{"formula": "Y5Fe2Ag2 intermetallic", "sg": "Cmce, No. 64", "xc": "r2SCAN", "DOS at the Fermi level [per eV per atom]": 0.97}
{"formula": "Ba3Cu2Zn4", "sg": "P-6m2", "xc": "r2SCAN", "calculated bandgap energy [eV]": 0.00}